Calculated properties

With r²SCAN+rVV10, we obtain for amorphous S0.5Te0.44Ge0.06 (remark: a learned potential made the glass; this method failed its lab check; its conductivities tend to be low) an Allen–Feldman κ at 600 K of 0.141 W/mK.
With r²SCAN+rVV10, we obtain for KGdBeSe3 [Cmcm] a main component Vzz of the EFG tensor at K of 0.45 ×10²¹ V/m², an EFG asymmetry parameter η at the K site of 0.54, a magnitude of the K quadrupole coupling constant of 0.661 MHz, a maximum potassium nuclear quadrupole resonance (NQR) frequency of 0.346 MHz, a main component Vzz of the EFG tensor at Gd of 8.39 ×10²¹ V/m² and an EFG asymmetry parameter η at the Gd site of 0.27.
Calculations on AuNi2Pt [P4/nmm, #129] with DFT (r2SCAN) yield a DOS at the Fermi level of 0.91 per eV per atom.
With DFT (r2SCAN), we obtain for AlAuZr2 [Pmmm, #47] an optical absorption per unit volume of a small spherical particle in water between 400 and 700 nm of 16 μm²/μm³ and an optical absorption per unit volume of a small spherical particle in water between 700 and 1350 nm of 5.9 μm²/μm³.
Calculations on Ni8Si2Zn [Immm, #71] with DFT (r2SCAN) yield a DOS at the Fermi level of 0.55 per eV per atom.
With DFT (r2SCAN), we obtain for Zn2Sn3O8 [P63mc] (at 600 K) a 50% thermal conductivity accumulation frequency at 100 nm grain size of 65 cm-1 and a 90% thermal conductivity accumulation frequency at 100 nm grain size of 205 cm-1.
Calculations on a neutral silver vacancy defect (Vac_Ag) in AgSiSr [P63/mmc, #194] (simulation box of 24 atoms) with DFT (r2SCAN) yield an average DOS within approximately ±0.4 eV of the Fermi level of 0.727 states/eV per atom.
With DFT (r2SCAN), we obtain for substitutional carbon on the boron site next to a nitrogen vacancy defect (C_B–Vac_N) in BN [F-43m, #216] (remark: C_B–v_N can rearrange into a lower defect) a (2+/1+) CTL above the VBM of 1.96 eV and a (1+/0) CTL above the VBM of 3.25 eV.
With DFT (r2SCAN), we obtain for InRh3S2Sn [R-3m, #166] a conduction-band effective mass parallel to the ab plane of 1.2 m0 and an electron effective mass along c of 0.97 m0.
Calculations on MnAl2TiO6 [R3] with hybrid DFT (HSE06) (remark: not the ground state) yield a volume of 9 Å³ per atom.
Calculations on Ba3HoInS6 [R-3c, #167] with r²SCAN+rVV10 yield a hole effective mass mh* in the (001) plane of 1.8 m0 and a mh* along c of 1.5 m0.
Calculations on Fe2Ir5V [Fmm2, #42] with DFT (r2SCAN) yield an intraband plasma frequency of 2.54 eV, a root-mean-square Fermi velocity of 2.21 ×10⁵ m/s, a ρ0 × λ of 19.3 ×10⁻¹⁶ Ω m², a smallest principal plasma frequency of 2.20 eV, a plasma frequency along the direction where it is highest of 2.88 eV and an electrical resistivity times electron mean free path (ρ·λ) for transport along the best axis of 15.9 ×10⁻¹⁶ Ω m².